Calculations on Ca4Mg3H14(21-31) surface in P-62m, #189 with r²SCAN yield a surface energy per unit area of 0.70 J m⁻².

With strained cells' levels (r2SCAN, without spin-orbit coupling), we obtain for ZnIr2Se4 in Fd-3m (temperature: 600, bands: hse06, carriers: electrons, doping: 19) a deformation potential constant E_1 for electrons of 3.5 eV.

Calculations on CsAt (cesium astatide) in Pm-3m, #221 with r2SCAN + spin-orbit coupling yield a bandgap (r2SCAN, SOC included) of 2.94 eV.

Calculations on CaSc2O4 (001) covered by NaF (100) with r2SCAN+rVV10 with HSE06 band edges yield a VBO (film − the substrate) of -3.15 eV and a CBO (film − the substrate) of 0.492 eV.

With HSE, we obtain for Li2CaLuMgGaN4 in P2_1/m, #11 a calculated min. direct gap of 3.14 eV and a calculated band gap in the presence of spin-orbit coupling of 3.13 eV.

Calculations on Sc3Ga3Al2 in Cmcm, #63 with r²SCAN yield a heat of formation of -0.59 eV atom⁻¹.

With GGA-PBEsol, we obtain for Mn2NiPd9Ga2 in Cm, #8 (dopants far apart) an electronic DOS in a window of about ±0.4 eV centered on the Fermi energy of 0.885 states/eV per atom, a spin polarization near the Fermi level of 7.26 %, a total magnetization of the cell of 16.17 μ_B and a largest local spin magnetic moment μ_spin of 3.786 μ_B.

With r²SCAN, we obtain for ZrIr2Pd in P4/mmm a wavelength of the reflectance dip of 620 nm and a dip reflectivity R_dip of 49 %.